[DFT (r2SCAN)] Pt5Au [P4/mmm], at 10 GPa: lowest optical phonon at the zone centre (negative if imaginary) = 50.49 cm⁻¹
[r²SCAN with HSE06 band edges] Y3GaS6 [Cmc21], vanadium substitutional on Ga, in the growth that favours it most: formation energy with Fermi level at valence band top (charge +2) = -0.99 eV, formation energy with Fermi level at valence band top (charge +1) = -0.26 eV, formation energy with Fermi level at valence band top (charge 0) = 0.83 eV, formation energy with Fermi level at valence band top (charge -1) = 3.18 eV, formation energy with Fermi level at valence band top (charge -2) = 6.36 eV, formation energy with Fermi level at valence band top (charge -3) = 9.81 eV
[PET-OMat-S (machine-learned potential)] Cu2ZnGeSe3Te [Cm], on the lattice of Cu2CdGeSe3Te (remark: without LO-TO splitting): top optical phonon = 221 cm-1
[DFT (r2SCAN)] Zr4PtGa3 [Pmm2]: reflectance (450 nm) = 43 %, reflectance (550 nm) = 49 %, reflectance (633 nm) = 52 %, reflectance (650 nm) = 53 %
[DFT (r2SCAN)] BaV2As2 [I4/mmm]: nearest neighbours (V–As) = 2.52 Å, nearest neighbours (Ba–As) = 3.43 Å
[r²SCAN with the coupling to phonons] Sc5Al2O2 [Imma]: Sommerfeld coefficient γ in r2SCAN, with any correction for spin-orbit coupling = 16.39 mJ/(mol K²)
[DFT (r2SCAN)] BaZrZn4 [P6/mmm]: interband ε2 (0.5 eV) = 45, interband ε2 (0.75 eV) = 24, interband ε2 (1 eV) = 17, interband ε2 (1.25 eV) = 19, interband ε2 (1.5 eV) = 18, interband ε2 (2 eV) = 20
[r²SCAN+rVV10] Y6BiSb2Te3 [C2/m], 121Sb Mössbauer resonance: isomer shift against InSb (Sb) = 1.72 mm/s, quadrupole coupling (Sb) = -0.63 mm/s, field gradient Vzz (Sb) = 1.44 ×10²¹ V/m², field gradient's asymmetry (Sb) = 0.00
[DFT (PBEsol)] K6B2As3P [P1]: static permittivity = 9.7
[hybrid DFT (HSE06)] Bi2B8O15 [P-1], (001) surface, ending in O over BiB2O3, from the bulk band edges: surface electron affinity = 0.08 eV
[DFT (r2SCAN)] amorphous Fe64Co18B10Ta8 (remark: a learned potential made the glass; this method failed its lab check): vibrational thermal conductivity at 300 K = 0.77 W/(m K)
[DFT (r2SCAN)] BaCu6Ge2 [P4/mmm]: mean Bader charge (Ba) = 1.30 e, mean Bader charge (Cu) = -0.04 e, mean Bader charge (Ge) = -0.53 e
[r²SCAN+rVV10] Cd5TeS4 [R3m]: shear modulus = 15.3 GPa, Young's modulus = 42.1 GPa, Poisson ratio = 0.38, density = 5.08 g/cm³, hydrostatic bulk modulus = 57.2 GPa, universal anisotropy index = 1.5
[r²SCAN+U+rVV10] CsTlCoI4 [P21/m]: mean Bader charge (Cs) = 0.81 e, mean Bader charge (Tl) = 0.66 e, mean Bader charge (Co) = 0.86 e, mean Bader charge (I) = -0.58 e
[GFN1-xTB (tight binding)] In3GaP4 [P3m1]: lowest optical phonon at the zone centre (negative if imaginary) = 40.17 cm⁻¹
[DFT (r2SCAN)] Li5AsS4Br2 [Amm2]: nearest neighbours (As–S) = 2.18 Å, nearest neighbours (Li–S) = 2.46 Å, nearest neighbours (Li–Br) = 2.47 Å
[DFT (r2SCAN)] Y4Mg3Ir [P4/mmm]: states at Fermi level with spin-orbit coupling = 0.80 per eV per atom, cohesive energy with spin-orbit coupling = 3.78 eV/atom
[HSE06 + spin-orbit coupling] ZrCl [R-3m]: undoped Seebeck coefficient (a, 300 K) = -29 μV/K, undoped Seebeck coefficient (a, 600 K) = -32 μV/K, undoped Seebeck coefficient (a, 900 K) = -34 μV/K, undoped Seebeck coefficient (c, 300 K) = -115 μV/K
[DFT (r2SCAN)] Fe2Rh3Cu [P4/mmm]: magnetisation = 1.39 T, spin polarisation at Fermi level = -49 %
[r²SCAN+rVV10] Li2SrGeTe4 [I-42m]: volume = 30.1 Å³/atom
[hybrid DFT (HSE06)] CsB3O5 [P212121]: calculated band gap = 7.21 eV; vs experiment: optical gap = 7.42 eV (absorption edge)
[r²SCAN+rVV10] P3221 SiO2(10-10) on Pnma GdGaO3(110): shortest distance across = 1.66 Å
[hybrid DFT (HSE06)] In4TeS3 [Pm], Se substituting for Te, 1 in 4 (remark: doubtful: it includes the strain energy of another functional's geometry): substitution energy = -0.58 eV
[r²SCAN+rVV10] CsGdS2 [R-3m], at 300 K: median free path (heat carriers) = 26 nm, median speed (heat carriers) = 1.9 km/s, median lifetime (heat carriers) = 13 ps